Simulation summary

Ag4Ba in C2/m / r²SCAN / magnetic moment per atom 0.0 Bohr magnetons per atom
Cd16Ge16AsN31 in P1 / r2SCANh / magnetic moment per atom 0.0 Bohr magnetons per atom
BaCaB4C4 in P2/c / r²SCAN / magnetic moment per atom 0.0 Bohr magnetons per atom
CoMgRuSn in F-43m / r²SCAN / magnetic moment per atom 0.0 Bohr magnetons per atom
NiSn3Sr in I4mm / GGA-PBEsol / magnetic moment per atom 0.0 Bohr magnetons per atom
As2MnTe4 in R-3m / r2SCAN+rVV10 / magnetic moment per atom 0.0 Bohr magnetons per atom
CsTe5TiU in Pmma, +2.4% biaxial strain parallel to (001) / r²SCAN / magnetic moment per atom 0.3 Bohr magnetons per atom
Sr2AlS3 in P21 / r²SCAN / magnetic moment per atom 0.0 Bohr magnetons per atom
BaHBr in P4/nmm / r2SCAN+rVV10 / magnetic moment per atom 0.0 Bohr magnetons per atom
As2Mg9Sb4 in C2/m / HSE06+D3 / magnetic moment per atom 0.0 Bohr magnetons per atom
PtV in Pm-3m / LDA / magnetic moment per atom 0.8 Bohr magnetons per atom
Cl6NaRu in R-3m / r2SCAN+rVV10 / magnetic moment per atom 0.0 Bohr magnetons per atom
O4PdTi in Cmmm / HSE / magnetic moment per atom 0.0 Bohr magnetons per atom
Br2I4MoRb2 in I4/mmm / AM05 / magnetic moment per atom 0.2 Bohr magnetons per atom
Ni2O9V4 in Cc / r2SCAN+U (remark: the magnetic order is undecided) / magnetic moment per atom 0.1 Bohr magnetons per atom
C3CaN10Si4 in P2 / PBE0 / magnetic moment per atom 0.0 Bohr magnetons per atom
CrPPt4Rh in P4/mmm / r²SCAN / magnetic moment per atom 0.4 Bohr magnetons per atom
Cl6GaK2Np in R3 / r2SCAN+rVV10 / magnetic moment per atom 0.4 Bohr magnetons per atom
AsIn2Na2Sb7 in P21/m / r²SCAN / magnetic moment per atom 0.0 Bohr magnetons per atom
ScS in P63/mmc / r²SCAN / magnetic moment per atom 0.0 Bohr magnetons per atom
(1 1 0)-oriented Br6Li2U surface in C2/m, film 11.4 angstroms in thickness / r2SCAN+SOC / magnetic moment per atom 0.2 Bohr magnetons per atom
K2Ni(H2P2O7)2·2H2O in P-1 / r2SCAN+U / magnetic moment per atom 0.1 Bohr magnetons per atom
Ho15Ga29Sb in Cm / HSE (remark: 4f moments left out) / magnetic moment per atom 0.0 Bohr magnetons per atom
CrSe8Ti3 in R-3m / r2SCAN+rVV10 / magnetic moment per atom 0.0 Bohr magnetons per atom
GaGd2O7Sb in Imma / r²SCAN / magnetic moment per atom 0.0 Bohr magnetons per atom
CrSn2Te6 in C2/m / rev-vdW-DF2 / magnetic moment per atom 0.3 Bohr magnetons per atom
Mn2Pd3 in I4/mmm / r2SCAN+rVV10 (remark: not the ground state) / magnetic moment per atom 1.9 Bohr magnetons per atom
S4VZr in I-4 / GGA-PBEsol / magnetic moment per atom 0.2 Bohr magnetons per atom
CaLa3Mg5 in Immm / r²SCAN (remark: the magnetic order is undecided) / magnetic moment per atom 0.1 Bohr magnetons per atom
Na3FeF6 in P21/c / r2SCAN+U / magnetic moment per atom 0.0 Bohr magnetons per atom
FeO5PdSb in Cc / r2SCAN+U+rVV10 / magnetic moment per atom 0.0 Bohr magnetons per atom
F6PdRbRh in Imma / r²SCAN / magnetic moment per atom 0.0 Bohr magnetons per atom